Calculated properties

## CrF<sub>3</sub> [R-3c, No. 167]
r2SCAN+U results
phonon mean free path at 50% cumulative lattice thermal conductivity at 300 K (BTE, r2SCAN+U): 34.5 nm
four-phonon contribution to the total scattering rate of heat-carrying phonons at 300 K (BTE, r2SCAN+U): 6.4 %